Calculated properties

| Formula | Space group | Case | Functional | γ<sub>surf</sub> [J m⁻²] |
|---|---|---|---|---|
| cubic LaCs<sub>3</sub>F<sub>6</sub>(110) | Ia-3 | - | r2SCAN+rVV10 | 0.34 |
| Ba3CuGa2 | C2/c | (010) surface | DFT (PBEsol) | 0.40 |